Computed values

| crystal | space group | case | functional | remark | result |
|---|---|---|---|---|---|
| AgAlO2 | P63/mmc | +3% uniaxial strain along [0001], other dimensions held | DFT (r2SCAN) | - | min. optical phonon freq. at Γ (imag. as negative) 58.32 cm⁻¹; orientationally averaged electronic relative permittivity εr,∞ 5.455; n∞ (orientational average) 2.336; double refraction (ne − no) 0.014 |
| Im-3m Cr(100) on Pbca PdSe2(001) | - | - | r²SCAN+rVV10 | - | minimum interfacial distance 2.49 angstrom; dipole-induced potential shift at the interface -1.07 eV |
| KTlTiO3 | C2/c | - | DFT (r2SCAN) | - | ΔE_hull 57 meV atom⁻¹; cohesive energy (E_coh) 5.00 eV atom⁻¹; D_calc 5.42 g/cm^3; ΔHf (incl. SOC) -2.282 eV atom⁻¹ |
| Cs2RbPuO5 | Immm, orthorhombic | - | r²SCAN shifted to the HSE06 gap | - | direct optical absorption onset E_onset at 1 μm⁻¹ 3.33 eV; calculated E_onset − Eg 0.22 eV; direct optical absorption onset E_onset at 10 μm⁻¹ 3.43 eV; direct contribution to the absorption coefficient at 589 nm 0.00 per μm; theoretical maximum power conversion efficiency of a 0.5 μm thick solar cell from direct absorption 2.1 % |
| ZrAs2O7 (zirconium pyroarsenate) | C2/c, monoclinic | - | r²SCAN shifted to the HSE06 gap | - | direct optical absorption onset E_onset at 1 μm⁻¹ 6.36 eV; calculated E_onset − Eg 0.35 eV; direct optical absorption onset E_onset at 10 μm⁻¹ 6.67 eV; direct contribution to the absorption coefficient at 589 nm 0.00 per μm; theoretical maximum power conversion efficiency of a 0.5 μm thick solar cell from direct absorption 0.0 % |
| Fr2EuAgBr6 | Fm-3m, cubic | - | r²SCAN+rVV10 | - | N(EF) with SOC 0.42 per eV per atom |
| In0.1875Al0.8125P0.8125Sb0.1875/In0.5Al0.5P on GaP0.625Sb0.375(001) | - | - | HSE06 + SOC | - | valence band offset (first layer relative to the second layer) 0.310 eV; calculated bandgap of the first layer 1.743 eV; calculated bandgap of the second layer 2.169 eV |
| bixbyite indium sesquioxide | Ia-3, cubic | complex formed by a zinc atom occupying an indium lattice site and the indium vacancy | hybrid DFT (HSE06) | Zn_In–v_In(-4) may not be converged | net spin moment at charge -4 0 Bohr magnetons |
| SrGa2O4 (strontium gallate) | P21/c, monoclinic | neutral gallium vacancy, in the gallium-rich limit, 4e position at fractional coordinates 0.35, 0.14, 0.57 | DFT (r2SCAN) | - | E_f (unrelaxed) 10.27 eV; net moment change 1 Bohr magnetons |
| Hf2TiC2 | Pmmn | - | DFT (r2SCAN) | - | electric field gradient Vzz at Ti 5.19 ×10²¹ V/m²; Ti-site field-gradient asymmetry parameter 0.37; absolute value of the nuclear quadrupole coupling constant of titanium 31.0 MHz; highest-frequency Ti NQR line 6.56 MHz |
| LaMg11Hg | C2/m, monoclinic | - | BEEF-vdW | - | D_calc 3.21 g/cm^3; electronic DOS g(EF) 0.39 per eV per atom |
| Sc4SeS5 | C2/m, monoclinic | - | GW (G0W0@r²SCAN) | - | calculated band-gap energy 1.51 eV |